Simulation summary

At the r2SCAN+rVV10 level, the cesium terbium zinc selenide CsTbZnSe3 in Cmcm (at 600 kelvin) shows a cutoff frequency for 50% of the phonon heat transport of 39 cm-1 and a cutoff frequency for 90% of the phonon heat transport of 108 cm-1.
At the DFT-r2SCAN level, the hafnium germanide Hf5Ge4 in Pnma (at 300 kelvin) shows a cutoff frequency for 50% of the phonon heat transport of 45 cm-1 and a cutoff frequency for 90% of the phonon heat transport of 91 cm-1.
According to DFT-r2SCAN, YAsO3 in R3m (at 600 kelvin) has a cutoff frequency for 50% of the phonon heat transport of 47 cm-1 and a cutoff frequency for 90% of the phonon heat transport of 112 cm-1.
According to DFT-r2SCAN, the barium copper platinum oxide Ba3CuPtO6 in C2/c (at 600 kelvin) has a cutoff frequency for 50% of the phonon heat transport of 53 cm-1 and a cutoff frequency for 90% of the phonon heat transport of 163 cm-1.
At the DFT-r2SCAN level, the platinum tin selenide PtSnSe in Pca21 (at 600 kelvin) shows a cutoff frequency for 50% of the phonon heat transport of 46 cm-1 and a cutoff frequency for 90% of the phonon heat transport of 86 cm-1.
At the DFT-r2SCAN level, the barium copper fluoride BaCu2F7 in C2/c (at 300 kelvin) shows a cutoff frequency for 50% of the phonon heat transport of 45 cm-1 and a cutoff frequency for 90% of the phonon heat transport of 139 cm-1.
According to DFT-r2SCAN, the strontium calcium fluoride Sr2CaF6 in Immm (at 300 kelvin) has a cutoff frequency for 50% of the phonon heat transport of 69 cm-1 and a cutoff frequency for 90% of the phonon heat transport of 221 cm-1.
At the r2SCAN+rVV10 level, Ba2P7Cl in P21/m (at 300 kelvin) shows a cutoff frequency for 50% of the phonon heat transport of 34 cm-1 and a cutoff frequency for 90% of the phonon heat transport of 111 cm-1.
At the r2SCAN+rVV10 level, the strontium calcium telluride SrCa4Te5 in I4/mmm (at 300 kelvin) shows a cutoff frequency for 50% of the phonon heat transport of 45 cm-1 and a cutoff frequency for 90% of the phonon heat transport of 93 cm-1.
According to r2SCAN+rVV10, Ag2AsPS4 in P1 (at 300 K) has a cutoff frequency for 50% of the phonon heat transport of 25 cm-1 and a cutoff frequency for 90% of the phonon heat transport of 84 cm-1.
According to r2SCAN+U, the nickel platinum iridium oxide NiPtIrO6 in P-31c (at 600 kelvin) has a cutoff frequency for 50% of the phonon heat transport of 80 cm-1 and a cutoff frequency for 90% of the phonon heat transport of 165 cm-1.
According to DFT-r2SCAN, InGa3O6 in Cm (at 300 K) has a cutoff frequency for 50% of the phonon heat transport of 71 cm-1 and a cutoff frequency for 90% of the phonon heat transport of 214 cm-1.
At the DFT-r2SCAN level, KCdZn2(BO3)2F in P-31c (at 300 kelvin) shows a cutoff frequency for 50% of the phonon heat transport of 55 cm-1 and a cutoff frequency for 90% of the phonon heat transport of 147 cm-1.
According to r2SCAN+U, the manganese tantalum oxide Mn2Ta2O7 in C2/m (at 300 kelvin) has a cutoff frequency for 50% of the phonon heat transport of 54 cm-1 and a cutoff frequency for 90% of the phonon heat transport of 328 cm-1.
At the DFT-r2SCAN level, the calcium iridium phosphide CaIr2P2 in P3221 (at 600 kelvin) shows a cutoff frequency for 50% of the phonon heat transport of 47 cm-1 and a cutoff frequency for 90% of the phonon heat transport of 104 cm-1.
According to DFT-r2SCAN, the lanthanum gallium iridium oxide LaGaIrO6 in P-31c (at 300 kelvin) has a cutoff frequency for 50% of the phonon heat transport of 56 cm-1 and a cutoff frequency for 90% of the phonon heat transport of 156 cm-1.
At the DFT-r2SCAN level, beta-WB in Cmcm (at 600 kelvin) shows a cutoff frequency for 50% of the phonon heat transport of 106 cm-1 and a cutoff frequency for 90% of the phonon heat transport of 174 cm-1.
At the DFT-r2SCAN level, Nd3Si2S8I in C2/c (at 300 kelvin) shows a cutoff frequency for 50% of the phonon heat transport of 33 cm-1 and a cutoff frequency for 90% of the phonon heat transport of 122 cm-1.
According to DFT-r2SCAN, chalcopyrite BeSnAs2 in I-42d (at 600 kelvin) has a cutoff frequency for 50% of the phonon heat transport of 49 cm-1 and a cutoff frequency for 90% of the phonon heat transport of 123 cm-1.
At the r2SCAN+rVV10 level, the strontium aluminum phosphide Sr3Al2P4 in Pnnm (at 600 kelvin) shows a cutoff frequency for 50% of the phonon heat transport of 53 cm-1 and a cutoff frequency for 90% of the phonon heat transport of 195 cm-1.
According to DFT-r2SCAN, the magnesium iridium tantalum oxide MgIrTaO6 in P42nm (at 600 kelvin) has a cutoff frequency for 50% of the phonon heat transport of 57 cm-1 and a cutoff frequency for 90% of the phonon heat transport of 178 cm-1.
According to r2SCAN+U, the manganese titanium oxide Mn3TiO8 in P63mc (at 600 kelvin) has a cutoff frequency for 50% of the phonon heat transport of 81 cm-1 and a cutoff frequency for 90% of the phonon heat transport of 166 cm-1.
At the r2SCAN+rVV10 level, LaPS4 in I41/acd (at 300 kelvin) shows a cutoff frequency for 50% of the phonon heat transport of 29 cm-1 and a cutoff frequency for 90% of the phonon heat transport of 63 cm-1.
According to r2SCAN+rVV10, the lead hafnium sulfide PbHfS3 in Pnma (at 300 kelvin) has a cutoff frequency for 50% of the phonon heat transport of 30 cm-1 and a cutoff frequency for 90% of the phonon heat transport of 122 cm-1.